* Ag1 Ir1 Mg2 in P4/mmm: r²SCAN distance to the convex hull 0.0 meV atom⁻¹, atomisation energy per atom 3.66 eV/atom, density of states at the Fermi energy 0.28 per eV per atom, bare Sommerfeld coefficient 2.64 mJ/(mol K²), ρ 8.89 g/cc, energy of formation including the spin-orbit interaction -0.296 eV/atom